compound; symmetry; functional; result
monoclinic ordered IrGe₀.₂₅Si₀.₇₅; Pm, monoclinic; r²SCAN; "imaginary dielectric function ε2 (interband only) at 3 eV 14; imaginary dielectric function ε2 (interband only) at 5 eV 12"
Ca2Au3Si; Cm; r²SCAN; "imaginary dielectric function ε2 (interband only) at 0.5 eV 35; imaginary dielectric function ε2 (interband only) at 0.75 eV 30; imaginary dielectric function ε2 (interband only) at 1 eV 25; imaginary dielectric function ε2 (interband only) at 1.25 eV 29; imaginary dielectric function ε2 (interband only) at 1.5 eV 25; imaginary dielectric function ε2 (interband only) at 2 eV 16"
monoclinic MgSc₃Hf₂N₆; C2/m, monoclinic; r²SCAN; "imaginary dielectric function ε2 (interband only) at 3 eV 3.8; imaginary dielectric function ε2 (interband only) at 5 eV 5.0"
tetragonal Ca₂IrC; P4/mmm, tetragonal; r²SCAN; "imaginary dielectric function ε2 (interband only) at 3 eV 5.7; imaginary dielectric function ε2 (interband only) at 5 eV 2.8"